According to HSE06, the Sr–La complex (Sr_Zr–La_Zr) in monoclinic zirconium oxide (remark: the host may rearrange around La_Zr–Sr_Zr(0); the host may rearrange around La_Zr(+2); the host may rearrange around Sr_Zr(+2)) has a binding energy of the complex for Fermi level at the host's own trapped hole's level (isolated defects minus complex) of 0.17 eV.

At the HSE06 level, the vacancy–Si complex (V_O–Si_Zn) in wurtzite zinc(II) oxide (remark: Si_Zn–v_O(+4) may not be converged) shows a binding energy of the complex for p-type limit, E_F = E_v (isolated defects minus complex) of -1.64 eV and a binding energy of the complex for E_F = E_v + E_g/2 (isolated defects minus complex) of -1.64 eV.

According to PBE0, Mg on Hf's site next to interstitial Li in monoclinic HfO2 (P21/c) (remark: the host may rearrange around Mg_Hf–Li_i(+1)) has a binding energy of the complex for Mg_Hf[0] + Li_i[1+] → (Mg_Hf–Li_i)[1+] (isolated defects minus complex) of 0.58 eV.

According to r2SCAN, the Sr–La complex (Sr_Hf–La_Zr) in ordered Hf0.5Zr0.5O2 (Pc) (ordered alloy) (remark: the host may rearrange around La_Zr–Sr_Hf(+1); the host may rearrange around Sr_Hf(+1)) has a binding energy of the complex for La_Zr[0] + Sr_Hf[1+] → (La_Zr–Sr_Hf)[1+] (isolated defects minus complex) of 0.31 eV.

According to PBE0, a nitrogen–boron divacancy (V_N–V_B) in hexagonal boron nitride (remark: the host may rearrange around v_B–v_N(+1); v_B can rearrange into a lower defect) has a binding energy of the complex for V_B[0] + V_N[1+] → (V_B–V_N)[1+] (isolated defects minus complex) of 3.57 eV.

At the HSE06 level, the Bi–B complex (Bi_Ge–B_Ge) in diamond-cubic germanium (Fd-3m) shows a binding energy of the complex for B_Ge[1−] + Bi_Ge[1+] → (B_Ge–Bi_Ge)[0] (isolated defects minus complex) of 0.41 eV.